Simulation summary

PET-OMat-S (machine-learned potential) run on trigonal Nb2Ru7Co (No. 156) finished: mean atomic volume = 14.4 Å^3/atom
r²SCAN run on trigonal Ba6PdPtIn (No. 149) finished: abs(CQ) for Pd = 13.1 MHz, highest-frequency Pd NQR line = 3.92 MHz, principal component of the electric field gradient at the indium site = 4.63 ×10²¹ V/m², EFG asymmetry (In) = 0.00, abs(CQ) for In = 86.5 MHz, highest-frequency In NQR line = 14.4 MHz
r²SCAN run on HfCrRuGa (F-43m) finished: Hf local moment = -0.09 μ_B, Cr local moment = 3.09 μ_B, Ru local moment = -0.04 μ_B, Ga local moment = -0.07 μ_B
r²SCAN run on Hf6CrBi2 (P-62m) finished: d ln μ/d ln V of the magnetic moment μ = 2.03, K = 104 GPa
r²SCAN run on hexagonal bismuth orthophosphate (No. 152) finished: formation enthalpy = -2.08 eV/atom; vs expt.: BiPO4 (monoclinic, P21/c): formation enthalpy = -1173 kJ/mol
LDA run on monoclinic Mn2GeCl6 (No. 12), spins up-down-up-down finished: magnetization M = 0.00 Bohr magnetons per atom
HSE06 run on BaLaMg2 (P4/mmm) finished: mean atomic volume = 36.1 Å^3/atom
PBEsol run on orthorhombic BaCa2Sn (No. 63) finished: DOS near EF (about ±0.2 eV) = 0.597 states/eV per atom, arithmetic mean of the Voigt and Reuss shear moduli = 12.68 GPa, E_Hill = 32.19 GPa, Hill-averaged Poisson ratio = 0.269, isotropic aggregate VP = 3.315 km s⁻¹, S-wave velocity of the polycrystalline material = 1.862 km s⁻¹
r²SCAN run on orthorhombic HoPdAs (No. 62), (210)-oriented surface, top layer As, then Ho finished: mean of the two principal surface stresses (tension positive) = 1.1 N/m
HSE06 run on tetragonal LuScCu2O2Se2 (No. 99), at 5 GPa finished: theoretical band gap Eg = 2.42 eV
r²SCAN run on cubic Ba2OsH6 (No. 225) finished: max. phonon frequency = 1857 cm-1, first moment of the normalized phonon density of states = 727 cm-1, Debye temperature θD from the average phonon frequency = 1395 K, largest phonon band gap = 678 cm-1, energy of zero-point lattice vibrations = 135.2 meV/atom, constant-volume specific heat capacity at 298 K = 0.244 J g⁻¹ K⁻¹
r²SCAN+rVV10 run on a-Si28B55H17 (at.%, mass density 1.849 g cm⁻³) (remark: a learned potential made the glass) finished: minimum thermal conductivity at room temperature (Cahill-Pohl model) = 1.4 W/mK, Cahill-Pohl minimum thermal conductivity at high temperature = 1.8 W/mK, longitudinal sound speed cL = 7.69 km s⁻¹, transverse sound speed cT = 4.70 km s⁻¹
r²SCAN run on orthorhombic-I HfO2 (Pbca) finished: max. polar LO freq. = 783 cm-1
HSE06 + spin-orbit coupling run on Ba2SnSbAs (P21/m) finished: thermoelectric power of the undoped crystal at room temperature with density-of-states scattering = -466 uV/K, thermoelectric power of the undoped crystal at 600 K with density-of-states scattering = -276 uV/K, thermoelectric power of the undoped crystal at 900 K with density-of-states scattering = -206 uV/K
r²SCAN+U run on orthorhombic Cs2LiMnO4 (No. 36) finished: F_vib including zero-point energy at 50 K = 56 meV/atom, F_vib including zero-point energy at 100 K = 52 meV/atom, F_vib including zero-point energy at 200 K = 35 meV/atom, F_vib including zero-point energy at 298 K = 9 meV/atom, F_vib including zero-point energy at 600 K = -106 meV/atom, F_vib including zero-point energy at 1000 K = -315 meV/atom
HSE06 + spin-orbit coupling run on interface of InP0.625As0.375 with InP on InP(001) finished: barrier height for electrons going from the first layer to the second layer = 0.176 eV, barrier height for holes going from the first layer to the second layer = 0.253 eV, theoretical Eg(first layer) = 0.956 eV, theoretical Eg(second layer) = 1.38 eV